DFT results

crystal  space group  system  functional  remark  result
CsLaIr4Si4  P4/mmm  -  r2SCAN  -  incompressibility 75 GPa
Eu3Ge5  Cmcm, #63  -  r2SCAN  -  number of 4p electrons per germanium atom in filled states 2.6; DOS-weighted average of E − EF over occupied Ge 4p states -2.91 eV
(11-1)-oriented monoclinic PrAl3(BO3)4 surface  -  O termination above 2 O, from the bulk band edges  r2SCAN  4f levels left out  VBM depth below vacuum 7.41 eV
ilmenite-type ZnSiO3  -  Cr_Si defect, substitution level 1/8  HSE06  doubtful  theoretical largest gap near EF 2.338 eV
Na2DyHoS4  P2/m, #10  -  HSE06  4f levels left out  theoretical direct gap Eg^dir 3.21 eV
MnCu6Au12  R-3, #148  -  r2SCAN  -  minimum Cu–Au interatomic distance 2.68 Å; minimum Mn–Au interatomic distance 2.85 Å
Tl2MnBr5  P4/mmm, #123  -  r2SCAN+U+rVV10  -  cell volume per atom 32.5 Å³/atom
Ba10Bi4O3  I4/mmm, #139  -  r2SCAN+rVV10  -  phonon cut-off frequency ν_max 311 cm⁻¹; mean phonon frequency 100 cm⁻¹; first-moment Debye temperature 192 K; largest gap in the phonon spectrum 17 cm⁻¹; zero-point vibrational energy (ZPVE) 18.6 meV per atom; heat capacity per unit mass at constant volume and 298 K 0.183 J/(g K)
Mg5SeS4  I4/mmm  N on S's site, site 4e at 0 0 0.3, in the growth that favours it most  r2SCAN with HSE06 band edges  -  formation energy ΔEf with the Fermi level at the center of the bandgap 1.16 eV
(11-20)-oriented Zr6NiBi2 surface  P-62m, #189  2 Zr termination above NiBi2  r2SCAN  -  WF 3.25 eV
PdTeSe  P-3m1, #164  -  rVV10  -  theoretical energy gap 0.00 eV
Zr4NiP  P4/mcc  (001) surface, ending in half a plane of NiP over 4 Zr  r2SCAN  -  azimuthally averaged tensile surface stress 1.1 N/m